Calculated properties

glassy Sb26Se52S22 by r²SCAN+rVV10 (remark: a learned potential made the glass) → harmonic specific heat at 500 K 0.306 kJ/(kg K), harmonic specific heat at 600 K 0.308 kJ/(kg K)
amorphous Si36Al35Hf29 oxide by r²SCAN+rVV10 (remark: a learned potential made the glass) → harmonic specific heat at 500 K 0.582 kJ/(kg K), harmonic specific heat at 600 K 0.613 kJ/(kg K)
glassy (HfO2)0.93(Lu2O3)0.07 by r²SCAN+rVV10 (remark: a learned potential made the glass) → harmonic specific heat at 100 K 0.116 kJ/(kg K), harmonic specific heat at 150 K 0.170 kJ/(kg K), harmonic specific heat at 200 K 0.212 kJ/(kg K), harmonic specific heat at 250 K 0.244 kJ/(kg K), harmonic specific heat at 300 K 0.268 kJ/(kg K), harmonic specific heat at 400 K 0.297 kJ/(kg K)
glassy (B2O3)0.468(SiO2)0.29(Y2O3)0.145(ZnO)0.097 by r²SCAN+rVV10 (remark: a learned potential made the glass) → harmonic specific heat at 100 K 0.258 kJ/(kg K), harmonic specific heat at 150 K 0.387 kJ/(kg K), harmonic specific heat at 200 K 0.494 kJ/(kg K), harmonic specific heat at 250 K 0.585 kJ/(kg K), harmonic specific heat at 300 K 0.662 kJ/(kg K), harmonic specific heat at 400 K 0.782 kJ/(kg K)
melt-quenched amorphous Fe83Si7B10 by r²SCAN (remark: a learned potential made the glass) → harmonic specific heat at 100 K 0.236 kJ/(kg K), harmonic specific heat at 150 K 0.334 kJ/(kg K), harmonic specific heat at 200 K 0.391 kJ/(kg K), harmonic specific heat at 250 K 0.424 kJ/(kg K), harmonic specific heat at 300 K 0.445 kJ/(kg K), harmonic specific heat at 400 K 0.469 kJ/(kg K)
glassy Sb22Te40Se38 by r²SCAN+rVV10 (remark: a learned potential made the glass) → harmonic specific heat at 100 K 0.187 kJ/(kg K), harmonic specific heat at 150 K 0.209 kJ/(kg K), harmonic specific heat at 200 K 0.218 kJ/(kg K), harmonic specific heat at 250 K 0.223 kJ/(kg K), harmonic specific heat at 300 K 0.225 kJ/(kg K), harmonic specific heat at 400 K 0.228 kJ/(kg K)
glassy Si0.78B0.13Al0.09O1.62N0.18 by r²SCAN+rVV10 (remark: a learned potential made the glass) → harmonic specific heat at 500 K 0.997 kJ/(kg K), harmonic specific heat at 600 K 1.07 kJ/(kg K)
glassy (Al2O3)0.575(ZrO2)0.425 by r²SCAN+rVV10 (remark: a learned potential made the glass) → harmonic specific heat at 500 K 0.793 kJ/(kg K), harmonic specific heat at 600 K 0.831 kJ/(kg K)